Calculated properties

Task: estimate the revPBE result for CaMn₂O₄ [Pbcm].
Answer: spin moment of Mn 3.05 μB
Experiment gives it an ordered moment of 3.6 μB (orthorhombic, for Mn, 4.2 K).